First-principles data

MoTe2/SnS2 bilayer / r2SCAN+rVV10 (remark: unreliable, as it has next to no gap) / E_bind 14.6 meV/Å² / interlayer spacing 3.65 Å / interface dipole potential step -0.0524 eV
Mo0.5W0.5Te2/ZrS2 bilayer / r2SCAN+rVV10 (remark: unreliable, as it has next to no gap) / E_bind 15.86 meV/Å² / interlayer spacing 3.581 Å / interface dipole potential step -0.269 eV